- C5H11Cl2N3 [No. 4]: r²SCAN+rVV10 [101] hole mass 4.2 mₑ, hole effective mass along [010] 16 mₑ, valence-band hole effective mass at an angle of 28° to a 34 mₑ
- BaLa2MnS5 [No. 140]: r2SCAN ab-plane hole mass 3.5 mₑ, hole effective mass along the c axis 1.7 mₑ